Simulation summary

## NbCrSe4 [P2/m]
PBE results
remark: other calculations of this phase find no net moment
net moment: 2.55 μB/formula unit

## MoB2O6 [Pmn21]
r2SCAN results
net moment: 0.00 μB/formula unit

## NiCoGe2 [P4/mmm]
WC results
net moment: 0.43 μB/formula unit

## K8Cr4UO24N2 [P-1]
r2SCAN results
net moment: 0.00 μB/formula unit

## TaNb2MoIr2Pt6 [Pmm2]
r2SCAN results
net moment: 0.00 μB/formula unit

## Fe2HfCeH6 [R-3m]
r2SCAN results
net moment: 0.00 μB/formula unit

## Fe2BaSe3 [Pnma]
MS2 results
remark: in its own antiferromagnetic order
net moment: 0.00 μB/formula unit

## FeGeOSe [Pca21]
HSE06 results
remark: not the ground state
net moment: 4.0 μB/formula unit

## Ni2CoFe [Pmm2]
PBE results
remark: another spin order may be lower
net moment: 5.71 μB/formula unit

## In2CoAu6Pd [P3m1]
AM05 results
remark: not the ground state
net moment: 1.74 μB/formula unit

## 1T-chromium diselenide
r²SCAN+rVV10 results
net moment: 2.3 μB/formula unit

## LaGe3N5 [P21/c]
r2SCAN results
net moment: 0.00 μB/formula unit